When Al₄Ce₃Si₆ in #164 is calculated with r²SCAN, the states at the Fermi level per eV per atom of its element (Ce 5d) is 0.50, the states at the Fermi level per eV per atom of its element (Ce 4f) is 0.65, the states at the Fermi level per eV per atom of its element (Al 3p) is 0.12 and the states at the Fermi level per eV per atom of its element (Si 3p) is 0.14. When the (110) surface plane of AlCu₂SSe₂ in #9 (top layer Cu, then S and, on the other side, top layer Se, then Cu) is calculated with r²SCAN, the mean surface energy is 0.48 J/m² and the mean tensile surface stress averaged over directions is 0.0 N/m.